Formula	Space group	Theory	Magnetization M [μ_B/atom]
CsK2CrO4	I-42m	r²SCAN+U	0.12
Gd4PtCd	F-43m	r²SCAN	0.64
EuBaI2Br2	#13	r²SCAN+rVV10	1.17
FeSbO4	#65	HISS	0.83